Computed values

DFT-r2SCAN run on cubic NbC, neutral C vacancy, C-rich conditions finished: formation energy E_f = 0.23 eV